First-principles data

At the r2SCAN meta-GGA level, La2HfO4 (space group P3m1) shows a formation energy of -3.40 eV/atom.
According to GW (G₀W₀@r²SCAN), Ga2GeTe (space group I-42d) has a computed least direct gap of 1.18 eV, a quasiparticle weight at valence top of 0.76, a quasiparticle weight at conduction bottom of 0.77, a computed band gap with spin-orbit coupling of 1.01 eV and a computed least direct gap with spin-orbit coupling of 1.01 eV.
At the r²SCAN+rVV10 level, Sn2Pb2STe2Se (space group Pm) shows a lowest optical phonon at the zone centre (negative if imaginary) of 22.67 cm⁻¹.
According to r²SCAN+rVV10, Mg2Ga2Se3S2 (space group P-3m1) (temperature: 600 K) has a lattice thermal conductivity (a) of 5.4 W/(m K) and a lattice thermal conductivity (b) of 5.4 W/(m K).
At the r2SCAN meta-GGA level, RbSbO2 (space group C2/c) shows an electron mass (along b) of 0.66 m_e, an electron mass (along [10−1]) of 0.90 m_e and an electron mass (at 22° from the normal to the ab plane) of 1.8 m_e.
According to HSE06 hybrid DFT, Ba3Sr2Ge2N6 (space group C2/c) has a magnetic moment of 0.00 μB/atom.
According to r2SCAN meta-GGA, Mn5As4 (space group I4/m) has a shear modulus of 27.7 GPa, a Young's modulus of 68.4 GPa, a Poisson ratio of 0.24, a density of 5.90 g/cm³, a hydrostatic bulk modulus of 42.8 GPa and a universal anisotropy index of 1.1.
At the r²SCAN with HSE06 band edges level, a copper dopant on a titanium site (CuTi) in rutile (TiO2) (remark: further charges may be stable) shows a transition level above valence band (-1/-2) of 1.37 eV, a transition level below conduction band (-1/-2) of 2.01 eV, a transition level above valence band (-2/-3) of 2.39 eV and a transition level below conduction band (-2/-3) of 0.99 eV.
According to DFT (PBEsol), KScTe2 (space group R-3m) has a density of 4.518 g/cm³, a mean distance to the nearest neighbour of 3.052 Å, a lattice constant a of 4.228 Å, a lattice constant c of 24.17 Å and a mean distance from the K site to its 6 nearest neighbours of 3.437 Å.
According to PET-OMAD-S (machine-learned potential), LuTlS2 (space group R-3m) has a volume of 23.8 Å³/atom.
At the r²SCAN with HSE06 band edges level, O on As's site in B6As (space group R-3m) shows a zero phonon line (hole capture at charge -1) of 2.31 eV, a relaxation energy (hole capture at charge -1) of 0.32 eV, a mean phonon energy (hole capture at charge -1) of 56 meV, a lower bound on the Huang Rhys factor (hole capture at charge -1) of 5.8, a classical barrier to nonradiative capture (hole capture at charge -1) of 3.06 eV and an emission peak if radiative (hole capture at charge -1) of 1.99 eV.
According to HSE06 hybrid DFT, inverse spinel NiCo2O4 (space group P4122) has a sizes of the largest moments within atomic spheres (Co) of 2.43 μB and a sizes of the largest moments within atomic spheres (Ni) of 1.26 μB.